Computed values

Ga4Bi3Sb in P-43m was studied in WC (remark: doubtful: it includes the strain energy of another functional's geometry), where its alloy formation enthalpy from the F-43m parent compounds GaSb and GaBi equals 5.361 meV/atom.